Simulation summary

According to r²SCAN, Ga2Te5 in I4/m (+2.4% shear strain between [001] and [110]) has a lowest optical phonon at the zone centre (negative if imaginary) of 65.82 cm⁻¹, a mean electronic relative permittivity of 12.09 and a long-wavelength refractive index (mean over directions) of 3.477.
According to GGA-PBEsol, orthorhombic In2ScN3 in Cmc21 has a lowest optical phonon at the zone centre (negative if imaginary) of 70.37 cm⁻¹.
According to GGA-PBEsol, trigonal Ir2WSi2 in P-3m1 has a lowest optical phonon at the zone centre (negative if imaginary) of 90.09 cm⁻¹, a resistivity from phonons at 300 K (in the basal plane) of 34.45 μΩ cm, a resistivity from phonons at 300 K (along c) of 34.89 μΩ cm, an electron-phonon coupling constant λ of 0.900 and an electrons' mean free path at 300 K of 2.881 nm.
According to GGA-PBEsol, rhombohedral Co3IrHf2 in R-3m (remark: doubtful: it relaxed to a cell whose proportions differ from the given one's by over 8%) has a lowest optical phonon at the zone centre (negative if imaginary) of 64.77 cm⁻¹.